DFT results

BiIn2TaO8 (Cmmm) | DFT-r2SCAN | rms displacement of Ta along the a axis at 298 K 0.055 Å | rms displacement of Ta along the b axis at 298 K 0.098 Å | rms displacement of Ta along c at 298 K 0.058 Å | rms displacement of O along the a axis at 298 K 0.082 Å | rms displacement of O along the b axis at 298 K 0.097 Å | rms displacement of O along c at 298 K 0.071 Å
NaYMgWO6 (P2_1) | DFT-r2SCAN | rms displacement of O along the a axis at 298 K 0.079 Å | rms displacement of O along the b axis at 298 K 0.079 Å | rms displacement of O along c at 298 K 0.079 Å
ReO2F3 (P2_1/c) | r2SCAN+rVV10 | rms displacement of F along the a axis at 298 K 0.136 Å | rms displacement of F along the b axis at 298 K 0.143 Å | rms displacement of F along c at 298 K 0.140 Å
Mg30NiVO32 (P4/mmm) | r2SCAN+U | rms displacement of O along c at 298 K 0.063 Å | root-mean-square displacement of oxygen perpendicular to the c axis at 298 K 0.063 Å
Cu2HgSiTeS3 (Cm) | DFT-r2SCAN | rms displacement of Si along the a axis at 298 K 0.088 Å | rms displacement of Si along c at 298 K 0.091 Å | rms displacement of Te along the a axis at 298 K 0.095 Å | rms displacement of Te along c at 298 K 0.108 Å
ZnInON (Pca2_1) | DFT-r2SCAN | rms displacement of O along the a axis at 298 K 0.080 Å | rms displacement of O along the b axis at 298 K 0.080 Å | rms displacement of O along c at 298 K 0.083 Å | rms displacement of N along the a axis at 298 K 0.080 Å | rms displacement of N along the b axis at 298 K 0.078 Å | rms displacement of N along c at 298 K 0.084 Å
K2Sn2Se5 (C2/c) | r2SCAN+rVV10 | rms displacement of K along the a axis at 298 K 0.193 Å | rms displacement of K along the b axis at 298 K 0.172 Å | rms displacement of K along c at 298 K 0.151 Å | rms displacement of Sn along the a axis at 298 K 0.118 Å | rms displacement of Sn along the b axis at 298 K 0.135 Å | rms displacement of Sn along c at 298 K 0.112 Å
SrCd2Sb2 (P-3m1) | r2SCAN+rVV10 | rms displacement of Sr along c at 298 K 0.114 Å | root-mean-square displacement of strontium perpendicular to the c axis at 298 K 0.120 Å | rms displacement of Cd along c at 298 K 0.136 Å | root-mean-square displacement of cadmium perpendicular to the c axis at 298 K 0.127 Å | rms displacement of Sb along c at 298 K 0.113 Å | root-mean-square displacement of antimony perpendicular to the c axis at 298 K 0.112 Å